DFT results

compound  symmetry  theory  result
Ge8 Mg15 N32 Si8 Sn1  P1  r2SCANh  unit cell volume (64 atoms) 716.2 Å³; volume per atom 11.19 Å³
Hg5BeS3Se3  P3m1  PBEsol  unit cell volume 302.3 Å³; number of formula units Z 1; volume per atom 25.19 Å³
Ag1 Cl6 Mo1  P-1  r2SCAN+U+rVV10  unit cell volume 388.8 Å³; number of formula units Z 2; volume per atom 24.30 Å³
Au3In2  P-3m1  PBEsol  unit cell volume 103.4 Å³; number of atoms in the cell 5